{"formula": "Na6O(SO3)(SO4)", "sg": "R3m", "case": "element: Na, temperature: 800, vacancies: 2", "xc": "PET-MAD, by classical dynamics", "remark": "an upper limit", "log₁₀ of the sodium self-diffusion coefficient (or its upper limit) from molecular dynamics with a universal machine-learning potential at 800 K with 2% of Na sites vacant [cm²/s]": -6.21, "log10 partial ionic conductivity of sodium at 800 K with 2% of Na sites unoccupied (MD with a universal ML force field, value or upper bound) [S/cm]": -2.17}